r2SCAN gives the V2Li3Sb4(10-10) surface in P63/mmc a work function of 3.27 eV.
r2SCAN predicts that Sm2OS2 in P21/c has an average phonon frequency of the Sm atoms of 124 1/cm, an average phonon frequency of the O atoms of 401 1/cm and an average phonon frequency of the S atoms of 226 1/cm.